First-principles data

r2SCAN predicts that Ca$_{13}$Ni$_{2}$Zn$_{4}$ in Immm has a volume of the conventional unit cell (Z = 2) of 1212 Å³.

r2SCAN predicts that CaO$_{3}$Pd in Cmcm has a conventional cell volume (20 atoms) of 224.2 Å³.

PET-MAD-S 1.6 (machine-learned potential) predicts that Sr2SbSnBi in P21/m has a volume of the conventional unit cell of 374.6 Å³ and a number of formula units Z of 2.

GFN1-xTB (tight binding) predicts that zinc-blende Sn$_{0.5}$Ge$_{0.5}$ has a unit cell volume of 226.2 Å³ and a number of atoms in the cell of 8.

PBEsol gives Hf3TaPt4Si4 in Pm a unit cell volume of 186.5 Å³ and a number of formula units Z of 1.

LDA gives Br$_{3}$Y in C2/m a conventional cell volume of 514.1 Å³, a number of atoms in the cell of 16 and a volume per atom of 32.13 Å³.

rev-vdW-DF2 predicts that β-O$_{2}$Te has a cell volume V of 363.7 Å³, a number of atoms in the cell of 24 and a volume per atom of 15.15 Å³.

SevenNet-l3i5 (machine-learned potential) gives Sn7S2SeTe4 in R3m a unit cell volume (hexagonal axes, Z = 3) of 1258 Å³.

r2SCAN gives RhPdGa2 in P4/mmm a volume of the conventional unit cell of 56.24 Å³, a number of formula units Z of 1 and a volume per atom of 14.06 Å³.

r2SCAN predicts that O$_{5}$OsRb$_{2}$ in I4mm has a unit-cell volume (16 atoms) of 323.5 Å³.

r2SCAN predicts that Ba2Au3Zn5 in Ibam has a unit cell volume of 897.2 Å³ and a number of atoms in the cell of 40.

r2SCAN gives YCuGa in Imm2 a cell volume V of 226.2 Å³ and a number of atoms in the cell of 12.